Calculated properties

We ran DFT-r2SCAN on SrCuF4 (Cmc21) and found that its me* along a is 3.9 m_0 and its electron effective mass along c is 31 m_0.

We ran DFT-r2SCAN on the (10-10) surface of NiCu (P63/mmc) (ending in Ni over 2 Cu) and found that its WF is 4.8 eV.

When Sr3PdAu3 (C2/m) is calculated with DFT-r2SCAN, the occupation n_4d per Pd atom is 9.7, the band center ε_4d − EF of occupied Pd states is -2.45 eV, the occupation n_5d per Au atom is 9.8 and the band center ε_5d − EF of occupied Au states is -4.62 eV.

When AgYZn4 (P6/mmm) is calculated with HISS, the lowest zone-centre optic mode frequency (negative when imaginary) is 72.50 cm-1.

When CaYRh2 (Fm-3m) is calculated with SevenNet-l3i5 (machine-learned potential), the average volume per atom is 20 Å^3/atom.

We ran r2SCAN+U on NiCoCrO4 (P4_122) and found that its E_VBM − E_VBM(opposite spin) is 1.23 eV and its fully spin-polarised energy range at the bottom of the conduction band is 2.67 eV.

We ran DFT-r2SCAN on Ca2Pd3AuIn2 (P3m1) and found that its elastic constant C11 is 132 GPa, its elastic constant C12 is 80.1 GPa, its elastic constant C13 is 51.6 GPa, its elastic constant C33 is 95.9 GPa, its elastic constant C44 is 29.1 GPa and its elastic constant C14 is 1.9 GPa.

When the (110) surface of RuIrO4 (I41md) (6.7 Å film) is calculated with optB86b-vdW, the WF is 6.0 eV.

We ran DFT-r2SCAN on VRh (Cmmm) and found that its a-axis length is 5.736 Å, its unit-cell parameter b is 6.692 Å, its c-axis length is 2.788 Å, its volumetric mass density is 9.549 g/cc, its avg. NN distance rNN is 2.481 Å and its shortest V–neighbor distance in the first coordination shell is 2.331 Å.

We ran DFT-r2SCAN on AgInSnS4 (Imma) and found that its computed min. direct gap (incl. SOC) is 1.01 eV.

We ran HSE06+SOC on p-type conduction in BaHfF6 (Cmme) and found that its thermoelectric power (TEP) at 600 K with doping of 1e+18 per cubic centimetre is 782 uV/K, its thermoelectric power (TEP) at 600 K with doping of 1e+19 per cubic centimetre is 584 uV/K, its thermoelectric power (TEP) at 600 K with doping of 1e+20 per cubic centimetre is 387 uV/K and its thermoelectric power (TEP) at 600 K with doping of 1e+21 per cubic centimetre is 199 uV/K.

We ran DFT-r2SCAN on SrZn2P2 (P-3m1) and found that its average volume per atom is 20 Å^3/atom.

We ran DFT-r2SCAN on CaAgScSe3 (P21/m) and found that its hole effective mass along the b axis is 0.22 m_0, its m* of holes at 5° from the a-axis is 1.1 m_0 and its hole effective mass at 5° from the normal to the ab plane is 2.4 m_0.

When a neutral O vacancy in Sr3Sc2O6 (I4/mmm) (site 4e at 0 0 0.3, O-rich) is calculated with DFT-r2SCAN, the E_f (unrelaxed) is 6.54 eV and the total moment difference (final − initial) is 0.0 μB.

When ScTi2GaC (P4/mmm) is calculated with DFT-r2SCAN (remark: metallic, and in good metals electrons carry most of the heat), the bulk modulus divided by modulus of rigidity is 1.33, the longitudinal acoustic velocity is 7.67 km/s, the S-wave velocity VS is 4.70 km/s, the average speed of sound is 5.19 km/s, the Debye characteristic temperature is 622 K and the minimum lattice contribution to the thermal conductivity is 1.5 W/(m·K).

When the (001) facet of LiCdBO3 (P-1) (16.5 Å thick) is calculated with BEEF-vdW, the surface electron affinity (EA) is 3.4 eV.

When In5AlSb6 (P3m1) is calculated with DFT-PBEsol (remark: without LO-TO splitting), the highest Γ-point phonon frequency is 298 cm-1.

When La2AgCuO2Te2 (P-4m2) is calculated with DFT-r2SCAN, the elastic constant C11 is 137 GPa, the elastic constant C12 is 45.9 GPa, the elastic constant C13 is 48.9 GPa, the elastic constant C33 is 81.6 GPa, the elastic constant C44 is 4.8 GPa and the elastic constant C66 is 38.5 GPa.

We ran DFT-r2SCAN on MgZrTi (P4/nmm) and found that its resistivity–mean free path product along the worst axis is 49.1 ×10⁻¹⁶ Ω m².

When LuCuS2 (P3m1) is calculated with r2SCAN+SOC, the intrinsic S at 900 K is -157 uV/K.

When Mn2Sb3 (R-3c) is calculated with DFT-r2SCAN, the resistivity–mean free path product along the worst axis is 48.2 ×10⁻¹⁶ Ω m².

When SnBGe10 (P1) (middle pair) is calculated with PET-OMAD-S (machine-learned potential), the E(pair) − E(isolated defects) is 0.086 eV.

When ordered Ga0.5Al0.5F3 (R-3) (600 K) is calculated with DFT-r2SCAN, the frequency below which phonons contribute 50% of κL in 100 nm grains is 110 cm-1 and the frequency below which phonons contribute 90% of κL in 100 nm grains is 338 cm-1.

We ran r2SCAN+rVV10 on C15H9F5N2O (P-1) and found that its electron density-of-states effective mass is 7.1 m_0, its effective density of states at the conduction band edge at 300 K is 4.7e+20 per cm³, its energy separation between the two lowest conduction bands is 0.05 eV, its effective mass (holes) is 9.4 m_0, its mdh* is 8.7 m_0 and its effective density of states at the valence band edge at 300 K is 6.5e+20 per cm³.